hybrid DFT (HSE06) run on 1T'''-MoS2 in P31m finished: theoretical minimum direct band gap = 1.46 eV
hybrid DFT (HSE06) run on SmAsTe in Pnma, #62 (remark: 4f levels left out) finished: theoretical minimum direct band gap = 0.49 eV
hybrid DFT (HSE06) run on PbSnSe2 in R-3m, #166 finished: theoretical minimum direct band gap = 0.13 eV
r2SCAN+U run on NbV3O8 in Immm, #71 finished: theoretical minimum direct band gap = 0.25 eV